First-principles data

With r2SCAN+rVV10, we obtain for C4H7KO6 [No. 9] an energy above the convex hull of 103 meV atom⁻¹, a cohesive energy of the solid of 4.61 eV/atom and a theoretical density of 1.83 g/cm3.

With DFT (PBEsol), we obtain for CdK2Rb2P2 [No. 166] a calculated max. energy gap near EF of 0.742 eV and a calculated HOMO-LUMO energy gap ΔEHL of 0.742 eV.

Calculations on NbK3Te2S2 [No. 42] with hybrid DFT (HSE06) yield a calculated minimum direct band gap of 2.04 eV, a calculated Eg (with SOC) of 1.97 eV and a calculated Eg^dir (with SOC) of 1.97 eV.

With DFT (r2SCAN), we obtain for MnNiZn [Imm2] a worst-axis resistivity scaling figure of merit ρ0 × λ of 14.2 ×10⁻¹⁶ Ω m² and a transport spin polarization Pt of 78 %.

Calculations on Yb2ZnOsO6 [C2/m] with DFT (r2SCAN) yield an EFG Vzz (Zn) of 4.66 ×10²¹ V/m², a η of the EFG at Zn of 0.37, a modulus of the zinc nuclear quadrupole coupling e²Qq/h of 13.7 MHz and a max. NQR freq. (Zn) of 4.02 MHz.

With r2SCAN with HSE06 band edges, we obtain for a Be vacancy in BeCd3S4 [No. 215] (remark: further charges may be stable) a number of unpaired electrons (q = +4) of 0.00, a number of unpaired electrons (q = +2) of 0.00, a number of unpaired electrons (q = -1) of 1 and a number of unpaired electrons (q = -2) of 0.00.

Calculations on substitutional Cl on the O site in aluminium tantalate [No. 109] (crystallographic site 8b, atomic coordinates (0, 0.2, 0.25)) with r2SCAN with HSE06 band edges (remark: further charges may be stable) yield a zero-phonon line for hole capture in charge state 0 of 3.55 eV, a Franck–Condon relaxation energy on hole trapping by the 0 charge state of 1.03 eV, an average phonon energy ⟨ħω⟩ for hole trapping at a defect of charge 0 of 67 meV, a Huang–Rhys factor S (lower bound, hole capture, q = 0) of 15.2, a classical barrier for nonradiative hole capture in charge state 0 of 1.56 eV and a vertical emission energy for radiative hole capture by the 0 state of 2.53 eV.

With r2SCAN+U+rVV10, we obtain for MoCs3Br7 [No. 8] a magnetic moment per atom of 0.18 Bohr magnetons per atom.

Calculations on Mo4V5Ta [No. 123] with DFT (r2SCAN) yield an absorptive part of the interband relative permittivity at 3 eV of 22 and an absorptive part of the interband relative permittivity at 5 eV of 16.

Calculations on AlGa2InSb4 [No. 82] (uniaxial [110] strain of +2%) with DFT (r2SCAN) yield a lowest zone-center optical phonon frequency (negative if imaginary) of 55.93 1/cm.

Calculations on CrBiF5 [No. 15] with r2SCAN+U yield an effective mass of electrons normal to the (100) plane of 0.87 m0, an electron effective mass along the c axis of 4.3 m0 and a conduction-band effective mass along b of 7.3 m0.

With DFT (r2SCAN), we obtain for TaW4Cr4 [I4/mmm] (-1% biaxial strain in the (001) plane) a mean atomic volume of 14.0 Å³ per atom.

With MACE-MPA-0 (machine-learned potential), we obtain for Co3ScB2 [No. 191] (uniaxial [11-20] strain of +2%) a lowest zone-center optical phonon frequency (negative if imaginary) of 148.8 1/cm.

With DFT (r2SCAN), we obtain for BiAu2Y5 [No. 140] an average Bader volume of Y of 19.1 Å^3, an average Bader volume of Au of 36.6 Å^3 and an average Bader volume of Bi of 45.8 Å^3.

With HSE06 + SOC, we obtain for electrons as charge carriers in ordered In0.125Ga0.875As [No. 216] a max. power factor/τ (Seebeck magnitude ≥ 100 μV/K, T = 300 K) of 0.94 ×10¹⁰ W/(m K² s) and a max. power factor/τ (Seebeck magnitude ≥ 100 μV/K, T = 600 K) of 2.6 ×10¹⁰ W/(m K² s).

Calculations on Rh6Ti5Zr [No. 65] with DFT (r2SCAN) yield a calculated Eg of 0.00 eV.

Calculations on Rh2Mg3Sr4 [No. 12] with DFT (r2SCAN) yield a formation energy per atom of -0.23 eV/atom.

With DFT (r2SCAN), we obtain for GaCuPt3 [No. 15] an absorptive part of the interband relative permittivity at 0.5 eV of 98, an absorptive part of the interband relative permittivity at 0.75 eV of 45, an absorptive part of the interband relative permittivity at 1 eV of 31, an absorptive part of the interband relative permittivity at 1.25 eV of 25, an absorptive part of the interband relative permittivity at 1.5 eV of 23 and an absorptive part of the interband relative permittivity at 2 eV of 16.

With r2SCAN+U, we obtain for CaVF6 [P-1] a density-of-states mass of conduction electrons of 13 m0, an effective density of states for electrons at room temperature of 1.2e+21 cm^-3, a CB1–CB2 separation within the CBM spin channel of 0.00 eV, an exchange splitting between the conduction band minima of the two spin channels of 0.73 eV, a hole effective mass of 21 m0 and a density of states effective mass of holes of 14 m0.

With DFT (r2SCAN), we obtain for AlFeW [No. 107] a DOS at the Fermi level (SOC included) of 0.44 per eV per atom and a cohesion energy calculated with SO coupling of 5.30 eV/atom.

Calculations on SrCoP2O8 [No. 12] with r2SCAN+U yield a Pugh's ductility index (B/G) of 1.47, a speed of longitudinal sound waves of 6.45 km/s, a transverse acoustic velocity of 3.86 km/s, a mean sound velocity vm of 4.27 km/s, a Debye temperature of 557 K and a minimum lattice thermal conductivity κ_min of 1.5 W m⁻¹ K⁻¹.

Calculations on the (001) surface of PbS3 [P21/m] (ending in Pb over S, from the bulk band edges) with r2SCAN+rVV10 yield a CBM depth below vacuum of 4.01 eV.

Calculations on CoBaO2(10-10) [No. 152] (11.5 Å thick film) with DFT (r2SCAN) (remark: doubtful: the cell isn't fully relaxed) yield a magnetic moment per atom of 0.75 Bohr magnetons per atom.

Calculations on ScPt2Ga [P63/mmc] with DFT (r2SCAN) yield a C11 of 233 GPa, a C12 of 158 GPa, a C13 of 117 GPa, a C33 of 236 GPa and a C44 of 48.4 GPa.

With DFT (r2SCAN), we obtain for MoHfCN [No. 31] a density of electronic states g(E) within roughly 0.2 eV on either side of the Fermi level of 0.532 states/eV per atom.

Calculations on PtSc3C [No. 74] with DFT (r2SCAN) yield a calculated Eg of 0.00 eV.

Calculations on Ag2YSb2 [No. 63] with DFT (r2SCAN) yield a mean atomic volume of 23.1 Å³ per atom.

With DFT (r2SCAN), we obtain for aluminum thiophosphate [No. 82] (remark: signs depend on the cell's orientation) a r41 (electronic contribution) of 2.29 pm/V, a r63 (electronic contribution) of 2.36 pm/V, a r51 (electronic contribution) of 0.45 pm/V and a r13 (electronic contribution) of 0.46 pm/V.

Calculations on Mg2MnSnO6 [R3] (at 600 K) with r2SCAN+U yield a κph of 6.3 W m⁻¹ K⁻¹, a kL (no isotope scattering) of 6.3 W m⁻¹ K⁻¹, a phonon thermal conductivity κph in grains of size 100 nm of 4.4 W m⁻¹ K⁻¹, a lattice heat diffusivity of 1.7 mm²/s, a CV of 3.69 MJ/(m³ K) and a heat-capacity-weighted phonon–phonon linewidth in per cent of frequency of 2.4.

Calculations on substitutional La on the Si site in melt-quenched amorphous Si4N2O5 (site-averaged) with hybrid DFT (HSE06) (remark: this method missed its lab check in oxides; a learned potential made the glass; HSE06 spreads holes too much in silica; only 3 of 6 sites gave a value) yield a vertical (Franck–Condon) -1 → 0 transition level above the VBM of 0.33 eV and an EC − Et, vertical transition -1 → 0 of 5.12 eV.

With rVV10, we obtain for CoSi2N2S2 [No. 12] (at 2 GPa) a mean atomic volume of 15.2 Å³ per atom.

Calculations on the (0001) surface of LiC12 [P6/mmm] (ending in 6 C over Li) with r2SCAN+rVV10 yield a vacuum work function of 3.28 eV.